DFT results

compound & space group & functional & result \\
\hline
In$_3$Al$_3$GaP$_2$As$_5$ & Cm, No. 8 & LDA & unit-cell volume (Z = 2) 662.7 Å³; volume per atom 23.67 Å³ \\
LiBiO2 & P21/m & r2SCAN+D3(BJ) & unit-cell volume (Z = 2) 113.2 Å³; volume per atom 14.16 Å³ \\
Ba2AgSb & Fm-3m & PBEsol & unit-cell volume (16 atoms) 547.0 Å³ \\
Hf$_2$WNi & P4/mmm, No. 123 & SevenNet-l3i5 (machine-learned potential) & unit-cell volume 68.82 Å³; number of atoms in the cell 4 \\
YScGaSbO$_7$ & Imma, No. 74 & r2SCAN & unit-cell volume (44 atoms) 506.4 Å³ \\
AgCNTe & Pnnm, No. 58 & MACE-MPA-0 (machine-learned potential) & unit-cell volume 426.3 Å³; number of formula units Z 4 \\
HfTe & P4/nmm, No. 129 & rVV10 & unit-cell volume (4 atoms) 103.4 Å³ \\
Pt$_4$Al$_3$In$_3$ & Cm, No. 8 & HSE06 & unit-cell volume 357.6 Å³; number of formula units Z 2 \\